First-principles data

crystal, space group, system, method, remark, result, expt.
Ta2NbV2, Amm2, -, HSE12, doubtful: it relaxed to a cell whose proportions differ from the given one's by over 8%, calculated energy gap 0.0 eV, -
tetragonal CI4, I-42m, -, GW (G0W0@HSE06), -, calculated Eg (direct) 3.462 eV; median energy of optical excitations 9.194 eV, -
rhombohedral Mn3FeCo4, R-3m, -, r²SCAN, -, net spin moment 2.1 μB per atom, -
cubic YPdPtSn, F-43m, -, r²SCAN, -, V/N 19 A^3/atom, -
trigonal InAl2P2Sb, P3m1, +1.2% biaxial strain in the (0001) plane, PET-OMAD-S (machine-learned potential), -, E_strain 2.567 meV per atom; mean in-plane normal stress in the tension-positive convention 1.417 GPa, -
Y4BiTeSe2, P2/m, -, r2SCAN+rVV10, -, formation enthalpy -1.7 eV per atom, -
tetragonal RuIr5, P4/mmm, "(110) slab, 5.7 Å film", LDA, -, calculated energy gap 0.0 eV, -
tetragonal ZrTiGe, P4/nmm, -, r²SCAN, -, ρ_calc 6.43 g/cm3; decomposition energy ΔEd (compound minus competing phases) -46 meV per atom; energy of cohesion 5.58 eV per atom; DOS at the Fermi level 0.45 per eV per atom, -
trigonal Mg3Zn8In, P3m1, -, r²SCAN, -, DOS(EF) 0.26 per eV per atom, -
orthorhombic La3Au4Ge4, Immm, "(100) slab, terminated by La3Au4Ge4 over La3Au4Ge4", r²SCAN, -, E_vac − EF 3.8 eV, -
2H-AgAlO2, -, "vanadium on the aluminum site, 1 in 8", DD-RSH-CAM, -, calculated E_gap (HOMO-LUMO) 3.215 eV; total spin magnetic moment of the cell 2 μB; highest spin moment of any atom 1.887 μB, -
rhombohedral CdZn5S6, R3m, -, PET-OMat-S+D3(BJ) (machine-learned potential), -, average lattice thermal conductivity at 300 K 10.84 W/m·K; lattice thermal conductivity κ⊥ (normal to c) at 300 K 12.12 W/m·K; c-axis κ_lat at 300 K 8.289 W/m·K; directionally averaged lattice thermal conductivity at 300 K without isotope scattering 11.55 W/m·K, -
58.3ZnO-19Ga2O3-22.6SnO2 glass (mol%), -, -, r2SCAN with HSE06's shift, a learned potential made the glass, optical constant n at 633 nm 2.001, -
Rh8CuNi, P4/mmm, at 16 GPa, LDA, -, DOS within ~0.2 eV of EF 1.277 states/eV per atom, -
hexagonal Hf2GaN, P6_3/mmc, -, r²SCAN, -, a-axis resistivity at 300 K 21 micro-ohm cm; c-axis resistivity at 300 K 26 micro-ohm cm, -
tetragonal CdAs2, I4_122, -0.75% uniaxial strain along [110], HSE06, -, unit cell dimension a 8.031 Å; c 4.719 Å; ρ_calc 5.723 g/cm3; ⟨dNN⟩ 2.530 Å; shortest As–X distance (X in the first shell) 2.433 Å; longest As bond length in the first coordination shell 2.726 Å, "unstrained CdAs2 (tetragonal, I4122): a = 7.95, c = 4.68 Å, density 5.64 g/cm³"